Within r2SCAN meta-GGA, TlEuMnS₃ (P2₁/m) is found to have a plasma energy of 0.60 eV, a Fermi-surface rms average of vF of 0.86 ×10⁵ m/s, a product of resistivity and mean free path of 159 ×10⁻¹⁶ Ω m², a smallest principal plasma frequency of 0.19 eV, a highest plasma frequency ωp in any direction of 0.96 eV and a resistivity–mean free path product along the best axis of 73.4 ×10⁻¹⁶ Ω m².